{"formula": "Ba2AuAl", "sg": "R3m", "xc": "r2SCAN+rVV10", "plasma frequency [eV]": 2.75, "Fermi-surface rms average of v_F [×10⁵ m/s]": 4.11, "product of resistivity and mean free path [×10⁻¹⁶ Ω m²]": 29.2, "lowest Drude plasma frequency [eV]": 1.95, "ω_p,max [eV]": 3.07, "product of resistivity and electron mean free path along the most favourable axis [×10⁻¹⁶ Ω m²]": 24.2}